First-principles data

Compound; Symmetry; System; Functional; Result
luzonite-type As4Ga3In; -; arsenic vacancy defect, at the chemical potential limit most favorable to the defect; r²SCAN+rVV10 with HSE06 band edges; "formation energy at the VBM for charge state +3 2.39 eV; formation energy at the VBM for charge state +2 2.31 eV; formation energy at the VBM for charge state +1 1.92 eV; formation energy at the VBM for charge state 0 2.46 eV; formation energy at the VBM for charge state -1 3.18 eV; formation energy at the VBM for charge state -2 4.13 eV"
MnNb2Ru; P4/mmm, tetragonal; -; r2SCAN; incompressibility 243 GPa